HSE06 gives Al2B4N5Sb (R3) (at the lattice parameters of Al2B4N5As) a calculated smallest direct gap of 3.738 eV.

the Bethe-Salpeter equation (on r2SCAN's bands) predicts that O8SmTlW2 (C2/c) has a binding energy of the lowest singlet exciton by the Bethe-Salpeter equation of 0.598 eV, a height of the first bright exciton above the lowest singlet of 0.000 meV, a separation of the lowest singlet from the first that isn't dark of 0.000 meV, a total oscillator strength of the first bright exciton of 0.07 per nm³ and a height of the lowest singlet exciton above the lowest triplet of 411.6 meV.

PBEsol gives AlAs3Ga4N2 (R3m) (+1% biaxial strain in (0001), no Poisson relaxation) a lowest optical phonon at the zone centre (negative if imaginary) of 46.25 cm⁻¹.

r2SCAN gives CaO8P2Sn (P-3) a bulk modulus of 60 GPa.